First-principles data

Calculations on GeF4 [I4/mmm] with r2SCAN+rVV10 yield a single-layer thickness (outermost atoms, center to center) of 3.38 Å, a strain ε of the layer when freed from the bulk of 0.0 %, a centre-to-centre layer separation in the crystal of 3.93 Å and a nearest atom-pair distance across the interlayer gap of 2.71 Å.